Simulation summary

[DFT-HSE06] CsK2SbF6 (R3): calculated energy band gap = 5.80 eV
[r2SCAN+rVV10] lanthanum oxyfluoride (P4/nmm): net magnetization = 0.00 Bohr magnetons per atom
[DFT-r2SCAN] Cu2ZnO3 (Pmmn), T = 300 K: median group velocity of heat-carrying phonons along the direction of lowest thermal conductivity = 2.1 km/s, κ-weighted median phonon lifetime for transport along the least conductive direction = 45 ps
[DFT-r2SCAN] InGa4Al (C2/m) (remark: elastically unstable): elastic modulus c11 = 95.0 GPa, elastic modulus c12 = 42.9 GPa, elastic modulus c13 = 27.5 GPa, elastic modulus c22 = 81.0 GPa, elastic modulus c23 = 48.2 GPa, elastic modulus c33 = 56.0 GPa
[DFT-r2SCAN] DyCuGe (P63mc): electrical resistivity at 300 K = 36.0 μΩ cm
[r2SCAN+rVV10] Bi2GeS4 (Pnma): bulk modulus (K) = 21.8 GPa
[DFT-r2SCAN] CaIrIn4 (Cmcm): d_NN(Ir–In) = 2.68 Å, nearest-neighbour spacing d(In–In) = 3.05 Å, d_NN(Ca–Ir) = 3.27 Å
[DFT-HSE06] Sm2SCl4 (C2/c), (1 0 0) facet, terminated by Cl over Sm, from the bulk band edges (remark: 4f levels left out): E_vac − E_VBM = 8.30 eV
[DFT-r2SCAN] Ba2Al6O11 (Pnnm): elastic modulus c44 = 56.3 GPa, elastic modulus c55 = 78.1 GPa, elastic modulus c66 = 77.5 GPa
[DFT-r2SCAN] HfV5Mo6 (Immm): plasma frequency = 6.44 eV, root-mean-square Fermi velocity = 5.35 ×10⁵ m/s, electrical resistivity times electron MFP = 6.99 ×10⁻¹⁶ Ω m², smallest principal plasma frequency = 5.46 eV, Drude plasma energy (maximum over directions) = 7.39 eV, resistivity × MFP along the best axis = 5.55 ×10⁻¹⁶ Ω m²
[DFT-r2SCAN] TaMnGe (Pnma): calculated energy band gap = 0.00 eV
[r2SCAN+rVV10] MgSi2P2Cl2 (R3m): D_calc = 2.37 g/cc, formation energy with respect to competing phases = 9 meV per atom, cohesive energy (E_coh) = 4.07 eV atom⁻¹
[DFT-r2SCAN] TiWN2 (P4/mmm): real part of the dielectric function at 633 nm = -25, imaginary relative permittivity (2nk) at 633 nm = 7.4
[DFT-r2SCAN] uranium nitride chloride (P4/nmm), (0 0 1) facet, terminated by Cl over U: direction-averaged surface stress (tensile positive) = 1.5 N/m
[DFT-PBEsol] Y6Co2Zn (Immm), hafnium incorporated on the yttrium sublattice (13-fold site), site fraction 1/24: average DOS within approximately ±0.4 eV of the Fermi level = 0.983 states/eV per atom
[PET-OMAD-S (machine-learned potential)] zinc-blende cadmium(II) sulfide, uniaxial strain ε = -2% along [110]: energy difference ΔE with respect to the unstrained lattice = 1.492 meV per atom, applied uniaxial stress (σ > 0 for tension) = -0.968 GPa
[DFT-HSE06] HfNbTe4 (C2/m): max abs(m) in Nb atomic spheres = 0.76 μB
[DFT-HSE06] LiAgPtF6 (P-31c): calculated energy band gap = 3.55 eV
[r2SCAN + spin-orbit coupling] MgSiAsP (I212121), electrons: maximum power factor divided by relaxation time at 300 K with a Seebeck coefficient magnitude of at least 100 μV/K = 2.6 ×10¹⁰ W/(m K² s), maximum power factor divided by relaxation time at 600 K with a Seebeck coefficient magnitude of at least 100 μV/K = 17 ×10¹⁰ W/(m K² s), maximum power factor divided by relaxation time at 900 K with a Seebeck coefficient magnitude of at least 100 μV/K = 35 ×10¹⁰ W/(m K² s)
[r2SCAN+rVV10] Sr4BiAsO (I4mm), T = 600 K: median mean free path of heat carriers = 10 nm, median group speed of heat-conducting phonon modes = 2.2 km/s, median τ_ph (heat carriers) = 5.3 ps
[DFT-r2SCAN] Sc6Cu2Ag (Immm): magnetization = 0.029 T, spin polarization at E_F = -2 %
[DFT-r2SCAN] Y2BiPuO8 (Cmmm): effective mass of electrons = 11.00 mₑ
[r2SCAN+U] Cr(SeO3)2 (P21/c): B_0 = 36 GPa
[DFT-r2SCAN] Ti3Ru4Ge (Pmmm): volume-normalized absorption cross section of a small nanosphere in water (400–700 nm) = 6.2 μm²/μm³, volume-normalized absorption cross section of a small nanosphere in water (700–1350 nm) = 1.8 μm²/μm³
[DFT-r2SCAN] NiRu2 (Cmcm): calculated energy band gap = 0.00 eV
[DFT-r2SCAN] NiRhPd2 (Cm): G-modulus = 81.4 GPa, Young's modulus E = 215 GPa, lateral contraction ratio ν = 0.32, D_calc = 11.3 g/cc, bulk modulus (K) = 198 GPa, elastic anisotropy (universal index) = 0.68
[DFT-r2SCAN] Na2TlW2Mo2O12 (Cm): D_calc = 5.97 g/cc, formation energy with respect to competing phases = 102 meV per atom, cohesive energy (E_coh) = 5.51 eV atom⁻¹
[DFT-r2SCAN] Sr2PdPtH8 (C2/m): avg. distance from Pt to its 4 NNs = 1.637 Å, avg. distance from Pd to its 4 NNs = 1.631 Å
[r2SCAN+rVV10] cubic TiN(100)/trigonal SrMg2As2(10-11) interface: shortest interatomic distance across the interface = 2.22 Å, dipole potential step across the interface = -0.0742 eV
[DFT-HSE06] PZT 25/75 (I4mm), O 1s: binding energy relative to the valence band maximum = 527.13 eV
[DFT-r2SCAN] a-Hf30.5Zr5O51.6N12.9 (remark: a learned potential made the glass): dielectric constant κ (static) = 22.835
[r2SCAN+rVV10] NiFe2Te2 (Ibam): 3d-projected local density of states at the Fermi level per eV per nickel atom = 0.081, 3d-projected local density of states at the Fermi level per eV per iron atom = 0.10, 5s-projected local density of states at the Fermi level per eV per tellurium atom = 0.001, 5p-projected local density of states at the Fermi level per eV per tellurium atom = 0.048